Simulation summary

| compound | space group | method | volume of the unit cell (Z = 1) [Å³] |
|---|---|---|---|
| Zn2AuRu | P4/mmm, No. 123 | LDA | 54.78 |